Simulation summary

Crystal; Symmetry; System; Method; Remark; Result; experimental value
CsCdVBr6; C2; -; r2SCAN+U+rVV10 shifted to the HSE06 gap; -; "onset of direct absorption at 1 per μm 2.86 eV; calculated onset above band gap 0.11 eV; onset of direct absorption at 10 per μm 4.76 eV; direct absorption at 589 nm 0.00 per μm; efficiency of an ideal solar cell 0.5 μm thick by direct absorption 4.7 %"; -
K3FeF6; Fm-3m; -; r2SCAN+U and HSE06; has imaginary modes; "electronic permittivity 1.99; refractive index 1.41; birefringence 0.000; reflectance below the gap 0.029; electronic polarisability 10.1 Å³ per formula unit; highest polar longitudinal frequency 567 cm-1"; K3FeF6 (phase not stated): refractive index = 1.416 (at 589 nm)
Y12Ni6Sn; Im-3; substitutional platinum on the nickel site (Pt_Ni), 1 out of 12; r²SCAN; -; density of states within about 0.4 eV of the Fermi level 0.792 states/eV per atom; -
MgV2CN2; P63/mmc; -; GGA-PBEsol; -; net moment 0.00 μB per atom; -